Ni8AlP2 (Immm)
functional: r2SCAN
absorption cross section per unit volume of a small sphere in water from 400 to 700 nm: 21 μm²/μm³
absorption cross section per unit volume of a small sphere in water from 700 to 1350 nm: 4.3 μm²/μm³

Pd4AgS (C2/c)
functional: r2SCAN
absorption cross section per unit volume of a small sphere in water from 400 to 700 nm: 17 μm²/μm³
absorption cross section per unit volume of a small sphere in water from 700 to 1350 nm: 6.0 μm²/μm³

Ti<sub>2</sub>Pt<sub>9</sub>Sn (P4/mmm)
functional: r2SCAN
absorption cross section per unit volume of a small sphere in water from 400 to 700 nm: 7.0 μm²/μm³
absorption cross section per unit volume of a small sphere in water from 700 to 1350 nm: 2.8 μm²/μm³

RhInSn<sub>3</sub> (C2/m)
functional: r2SCAN
absorption cross section per unit volume of a small sphere in water from 400 to 700 nm: 11 μm²/μm³
absorption cross section per unit volume of a small sphere in water from 700 to 1350 nm: 3.3 μm²/μm³

YPd<sub>3</sub>Au<sub>3</sub> (R-3)
functional: r2SCAN
absorption cross section per unit volume of a small sphere in water from 400 to 700 nm: 19 μm²/μm³
absorption cross section per unit volume of a small sphere in water from 700 to 1350 nm: 5.8 μm²/μm³

La2Cu4Zn5 (Fmmm)
functional: r2SCAN
absorption cross section per unit volume of a small sphere in water from 400 to 700 nm: 19 μm²/μm³
absorption cross section per unit volume of a small sphere in water from 700 to 1350 nm: 5.2 μm²/μm³

La<sub>2</sub>Pd<sub>4</sub>Al<sub>3</sub>Si (P-4m2)
functional: r2SCAN
absorption cross section per unit volume of a small sphere in water from 400 to 700 nm: 29 μm²/μm³
absorption cross section per unit volume of a small sphere in water from 700 to 1350 nm: 5.5 μm²/μm³

CuGaAl (P4/nmm)
functional: r2SCAN
absorption cross section per unit volume of a small sphere in water from 400 to 700 nm: 10 μm²/μm³
absorption cross section per unit volume of a small sphere in water from 700 to 1350 nm: 4.2 μm²/μm³

Au<sub>4</sub>In<sub>2</sub>Ga (Cmcm)
functional: r2SCAN
absorption cross section per unit volume of a small sphere in water from 400 to 700 nm: 15 μm²/μm³
absorption cross section per unit volume of a small sphere in water from 700 to 1350 nm: 2.7 μm²/μm³

Pd<sub>4</sub>Cu<sub>3</sub> (R-3m)
functional: r2SCAN
absorption cross section per unit volume of a small sphere in water from 400 to 700 nm: 20 μm²/μm³
absorption cross section per unit volume of a small sphere in water from 700 to 1350 nm: 4.2 μm²/μm³

HfPt<sub>6</sub>Cu (P4/mmm)
functional: r2SCAN
absorption cross section per unit volume of a small sphere in water from 400 to 700 nm: 10 μm²/μm³
absorption cross section per unit volume of a small sphere in water from 700 to 1350 nm: 4.8 μm²/μm³

Zr<sub>4</sub>PdSn (P4/mcc)
functional: r2SCAN
absorption cross section per unit volume of a small sphere in water from 400 to 700 nm: 17 μm²/μm³
absorption cross section per unit volume of a small sphere in water from 700 to 1350 nm: 5.2 μm²/μm³

Ni3AgSb8 (R-3)
functional: r2SCAN
absorption cross section per unit volume of a small sphere in water from 400 to 700 nm: 9.8 μm²/μm³
absorption cross section per unit volume of a small sphere in water from 700 to 1350 nm: 3.1 μm²/μm³

V<sub>2</sub>Ni<sub>6</sub>Rh (C2/m)
functional: r2SCAN
absorption cross section per unit volume of a small sphere in water from 400 to 700 nm: 7.8 μm²/μm³
absorption cross section per unit volume of a small sphere in water from 700 to 1350 nm: 2.4 μm²/μm³

W<sub>3</sub>Mn (Pm-3n)
functional: r2SCAN
absorption cross section per unit volume of a small sphere in water from 400 to 700 nm: 10 μm²/μm³
absorption cross section per unit volume of a small sphere in water from 700 to 1350 nm: 3.0 μm²/μm³

Zr6CoSe2 (P-62m)
functional: r2SCAN
absorption cross section per unit volume of a small sphere in water from 400 to 700 nm: 14 μm²/μm³
absorption cross section per unit volume of a small sphere in water from 700 to 1350 nm: 3.9 μm²/μm³